Q: What does r2SCAN meta-GGA give for cesium zinc trifluoride in P6_3/mmc, no. 194?
A: The net magnetic moment is 0.00 μB per atom.